DFT results

At the DFT-HSE06 level, CaAlSiO4F [C2/c] shows a θ$_D$ from the mean sound velocity of 737.1 K.
At the DFT-PBEsol level, tetragonal Ba$_2$AlO$_3$Cl [P4/nmm] shows a θ$_D$ from the mean sound velocity of 343.8 K.
According to SevenNet-l3i5 (machine-learned potential), cubic Sr$_6$AlFeO$_2$ [Fm-3m] has a θ$_D$ from the mean sound velocity of 244.3 K.
According to SevenNet-0+D3(BJ) (machine-learned potential), orthorhombic InAl$_2$Sb$_3$ [Imm2] has a θ$_D$ from the mean sound velocity of 186.2 K.
At the DFT-PBEsol level, TaPd [P4/mmm] shows a θ$_D$ from the mean sound velocity of 319.0 K.
At the DFT-r2SCAN level, orthorhombic MgCd$_2$Te$_3$ [Imm2] shows a θ$_D$ from the mean sound velocity of 170.4 K.
According to optPBE-vdW, orthorhombic Sc$_3$AlSi$_2$ [Immm] has a θ$_D$ from the mean sound velocity of 539.2 K.
At the DFT-PBEsol level, Rb2AuCl [Cmcm] shows a θ$_D$ from the mean sound velocity of 129.1 K.
According to DFT-PBEsol, monoclinic LaYSe$_4$ [C2/m] has a θ$_D$ from the mean sound velocity of 190.7 K.
At the DFT-HSE06 level, tetragonal TiRh$_2$Zn [P4/mmm] shows a θ$_D$ from the mean sound velocity of 434.8 K.
According to DFT-PBEsol, orthorhombic Ti$_2$AlSiGe [Imm2] has a θ$_D$ from the mean sound velocity of 535.1 K.
According to DFT-PBEsol, orthorhombic Zr$_2$Ta$_2$C$_3$Si [Imm2] has a θ$_D$ from the mean sound velocity of 532.5 K.
At the DFT-r2SCAN level, CsScO2 [R-3m] shows a θ$_D$ from the mean sound velocity of 427.8 K.
At the DFT-PBEsol level, monoclinic Na$_2$CdSiSe$_3$Te [Cm] (at 0.5 GPa) shows a θ$_D$ from the mean sound velocity of 167.7 K.
According to DFT-HSE06, tetragonal In$_4$NP$_2$Sb [P-4m2] has a θ$_D$ from the mean sound velocity of 275.5 K.
According to DFT-HSE06, monoclinic Ti$_4$B$_2$SnPb [P2/m] has a θ$_D$ from the mean sound velocity of 431.2 K.
At the GFN1-xTB (tight binding) level, monoclinic Pb₆SeSTe₄ [C2/m] shows a θ$_D$ from the mean sound velocity of 252.1 K.
At the DFT-PBEsol level, orthorhombic Ti$_2$TaPd$_3$Ge$_3$ [Amm2] shows a θ$_D$ from the mean sound velocity of 385.7 K.
At the DFT-PBEsol level, triclinic strontium hafnium selenide [P-1] shows a θ$_D$ from the mean sound velocity of 185.2 K.
According to EAM (force field), hexagonal ZrCo$_5$ [P6/mmm] has a θ$_D$ from the mean sound velocity of 412.7 K.
According to DFT-PBEsol, tetragonal MnCo$_2$Ni [P4/mmm] (remark: not the ground state; doubtful) has a θ$_D$ from the mean sound velocity of 609.2 K.
According to DFT-PBEsol, orthorhombic SrMg$_2$Au [Cmcm] has a θ$_D$ from the mean sound velocity of 226.5 K.
According to DFT-PBEsol, LiScNbCoCu2Al3 [Pm] has a θ$_D$ from the mean sound velocity of 375.1 K.
At the DFT-PBEsol level, tetragonal AgNiZn$_2$ [P4/mmm] shows a θ$_D$ from the mean sound velocity of 298.4 K.
According to DFT-PBEsol, Sr4BaO5 [I4/mmm] has a θ$_D$ from the mean sound velocity of 396.9 K.
At the optB88-vdW level, CaPtN [P4/mmm] shows a θ$_D$ from the mean sound velocity of 342.2 K.
According to DFT-PBEsol, tetragonal AuZn$_2$AlTe$_4$ [I-42m] has a θ$_D$ from the mean sound velocity of 204.6 K.